Calculated properties

According to PET-OMAD-S (machine-learned potential), rhombohedral strontium orthovanadate (R-3m, rhombohedral) has a conventional cell volume (hexagonal axes, Z = 3) of 538.3 Å³ and a volume per atom of 13.80 Å³.
At the PET-OMat-S (machine-learned potential) level, cubic zirconium monosulfide (F-43m, cubic) shows a conventional cell volume of 190.3 Å³ and a number of formula units Z of 4.
At the SevenNet-0 (machine-learned potential) level, rhombohedral La3ScO6 (R-3, rhombohedral) shows a conventional cell volume (hexagonal axes, 60 atoms) of 1001 Å³.
According to SevenNet-l3i5 (machine-learned potential), monoclinic indium arsenate (P2_1/c, monoclinic) has a conventional cell volume (Z = 2) of 135.2 Å³ and a volume per atom of 11.26 Å³.
At the DFT-PBE level, hexagonal ThCu2 (P6/mmm, hexagonal) shows a conventional cell volume of 58.50 Å³ and a number of formula units Z of 1.
At the DFT (r2SCAN) level, NaLu2OF5 (P1) shows a conventional cell volume (Z = 1) of 103.8 Å³.
According to DFT-PBEsol, cubic Ti3InGe (Pm-3m, cubic) has a conventional cell volume (Z = 1) of 101.4 Å³.
According to PET-OMat-S (machine-learned potential), VNbO4 (I41md) has a conventional cell volume of 279.5 Å³ and a number of formula units Z of 4.
According to r²SCAN+D3(BJ), trigonal selenium (remark: doubtful: it relaxed to a cell whose proportions differ from the given one's by over 8%) has a conventional cell volume (3 atoms) of 80.42 Å³ and a volume per atom of 26.81 Å³.
According to DFT (r2SCAN), stishovite (SiO2) (P42/mnm) has a conventional cell volume of 46.75 Å³ and a number of atoms in the cell of 6.
According to DFT (r2SCAN), Na3Mn2TaSe6 (C2/m) has a conventional cell volume of 533.8 Å³, a number of formula units Z of 2 and a volume per atom of 22.24 Å³.
At the SevenNet-l3i5 (machine-learned potential) level, rhombohedral CsZn2BO3Cl2 (R32, rhombohedral) shows a conventional cell volume (hexagonal axes, Z = 3) of 655.2 Å³.
At the hybrid DFT (HSE06) level, monoclinic MgAlB5C3 (Pm, monoclinic) shows a conventional cell volume of 89.90 Å³ and a number of formula units Z of 1.
According to PET-OMat-S (machine-learned potential), hexagonal titanium orthosilicate (P-6m2, hexagonal) has a conventional cell volume (12 atoms) of 251.2 Å³ and a volume per atom of 20.93 Å³.
According to DFT (r2SCAN), tetragonal Ti3Mo2Al (P4/mmm, tetragonal) has a conventional cell volume (6 atoms) of 96.04 Å³.
According to DFT-PBEsol, trigonal Fe3CoPd2 (P3m1, trigonal) (remark: doubtful: the run may have ended in a false, metastable or unconverged electronic or spin state) has a conventional cell volume (Z = 1) of 73.14 Å³.